DFT results

Compound & Space group & Case & Theory & Result \\
\hline
CsNaOs2O8 & P-3m1 & - & r2SCAN meta-GGA & EFG tensor eigenvalue V$_{zz}$ for Cs -8.81 ×10²¹ V/m²; Cs quadrupolar asymmetry parameter η$_Q$ 0.07; magnitude of the Cs quadrupole coupling constant 0.731 MHz; highest ν$_{NQR}$(Cs) 0.157 MHz; EFG tensor eigenvalue V$_{zz}$ for Na -0.171 ×10²¹ V/m²; Na quadrupolar asymmetry parameter η$_Q$ 0.38 \\
PtLa$_2$BaO$_5$ & P4/mbm, tetragonal & $\mathrm{V_{La}}$ center & HSE06 hybrid DFT & transition level ε(2-/3-) measured from the VBM 0.67 eV; transition level ε(2-/3-) measured down from the CBM 3.00 eV \\
ZrSi$_2$O$_6$ & C2/c, monoclinic & $\mathrm{Si_{i}}$ center & r2SCAN with HSE06 band edges & number of unpaired electrons per defect of charge +4 0.00; number of unpaired electrons per defect of charge +2 0.00; number of unpaired electrons per defect of charge +1 1; number of unpaired electrons per defect of charge 0 0.00; number of unpaired electrons per defect of charge -1 1; number of unpaired electrons per defect of charge -2 0.00 \\
CuBa$_2$As$_2$ & C2/m, monoclinic & - & r2SCAN+rVV10 & elastic stiffness constant C$_{46}$ 4.2 GPa \\